Simulation summary

According to DFT-HSE06, Al2Ga2Se5Te [P1] has an E_f of -0.78 eV atom⁻¹.